Crystal & Space group & System & Functional & Volume [Å³ per atom] \\
\hline
C₁₆H₁₆N₂S₄ & P1̄ & - & rVV10 & 10.6 \\
CdAl4Sb4Se & R3m & -2.4% uniaxial strain along [11-20] & PBEsol & 28.8 \\
Pr₂MgPd₂ & P4/mbm & - & r2SCAN & 24.4 \\
BaScSe₂ & R3̄m & - & vdW-DF3-opt2 & 26.3 \\
B2 TiBe & - & - & r2SCAN & 12.6 \\
Sr₄RhAg₃ & R3̄m & - & PET-OMat-S (machine-learned potential) & 28.7 \\
V₁₂Rh₃Ir & Pmmm & - & r2SCAN & 13.4 \\
GaAlAsSb & Pmm2 & - & r²SCAN-L & 25.9 \\
Cs₂SnSb & Pmc2₁ & - & r²SCAN+rVV10 & 42.4 \\
In3GaSe2S2 & R3m & +1.5% uniaxial strain along [11-20] & PET-OMat-S+D3(BJ) (machine-learned potential) & 26.6 \\
InGa₅Sb₆ & P3m1 & - & r²SCAN+D4 & 29.5 \\
LiCd₂InS₄ & I4̄2m & - & r2SCAN & 24.1 \\